Computed values

crystal	symmetry	method	remark	result
cubic ZnSO4	F-43m, cubic	HSE06	-	volume of the unit cell 475.0 Å³; number of formula units Z 4
trigonal Zn6Se5Te	P3m1, trigonal	PET-OMat-S (machine-learned potential)	-	volume of the unit cell 295.3 Å³; number of atoms in the cell 12; volume per atom 24.61 Å³
trigonal Al8N5P3	P3m1, trigonal	PET-OMat-S (machine-learned potential)	-	volume of the unit cell 221.0 Å³; number of formula units Z 1
CaZn5	P6/mmm	PBEsol	-	volume of the unit cell (6 atoms) 100.7 Å³; volume per atom 16.78 Å³
trigonal AgLiB2C2	P-3m1, trigonal	SevenNet-l3i5 (machine-learned potential)	doubtful: it relaxed to a cell whose proportions differ from the given one's by over 8%	volume of the unit cell 55.01 Å³; number of atoms in the cell 6
Na5Mn6Pd12O36	P2/m	r2SCAN+U	-	volume of the unit cell (59 atoms) 797.1 Å³
Sc2NiPd5	Pbam	r²SCAN	-	volume of the unit cell 243.0 Å³; number of atoms in the cell 16; volume per atom 15.19 Å³
LaNiOs	Imma	r²SCAN	-	volume of the unit cell (Z = 4) 214.7 Å³
Zn4S2SeTe	R3m	PBEsol	-	volume of the unit cell (hexagonal axes) 529.2 Å³; number of formula units Z 3
orthorhombic Pd3Cu2O8	Imm2, orthorhombic	MACE-MPA-0 (machine-learned potential)	-	volume of the unit cell (26 atoms) 314.9 Å³
monoclinic Ga2Ni2Ge	C2/m, monoclinic	r²SCAN	-	volume of the unit cell (Z = 2) 136.8 Å³; volume per atom 13.68 Å³
tetragonal Ti39PdN40	I4, tetragonal	r²SCAN	-	volume of the unit cell (Z = 2) 1526 Å³
ScInN2	R-3m	r²SCAN	-	volume of the unit cell (hexagonal axes) 144.9 Å³; number of formula units Z 3; volume per atom 12.07 Å³
tetragonal ScRbF2Cl2	P4/mmm, tetragonal	LDA	-	volume of the unit cell 130.6 Å³; number of formula units Z 1; volume per atom 21.76 Å³
trigonal Ti4ScLuLi8Te13	P3m1, trigonal	r²SCAN	-	volume of the unit cell (Z = 1) 671.8 Å³; volume per atom 24.88 Å³
W4Ni2Rh3Ir7	Pm	r²SCAN	-	volume of the unit cell 223.7 Å³; number of atoms in the cell 16; volume per atom 13.98 Å³
trigonal In4Te2SeS	P3m1, trigonal	PBE+D3(BJ)	-	volume of the unit cell 254.2 Å³; number of atoms in the cell 8; volume per atom 31.78 Å³
monoclinic HfBaS4	C2/c, monoclinic	r²SCAN	-	volume of the unit cell 716.4 Å³; number of formula units Z 4
La3VO5(OH)3	P21/m	r2SCAN+U	-	volume of the unit cell 376.8 Å³; number of atoms in the cell 30
As2O3Te2Cl8	I-4	r2SCAN+rVV10	-	volume of the unit cell (Z = 4) 1573 Å³; volume per atom 26.21 Å³
GdBiI6	P-31c	r2SCAN+rVV10	-	volume of the unit cell (16 atoms) 687.8 Å³; volume per atom 42.99 Å³
trigonal Sn3SiO8	P3, trigonal	HSE06	-	volume of the unit cell 263.2 Å³; number of atoms in the cell 12; volume per atom 21.93 Å³
orthorhombic NbTiC2	Imma, orthorhombic	PBEsol	-	volume of the unit cell 335.2 Å³; number of atoms in the cell 32; volume per atom 10.47 Å³
monoclinic RbNaN6	C2/c, monoclinic	r²SCAN	-	volume of the unit cell (32 atoms) 570.6 Å³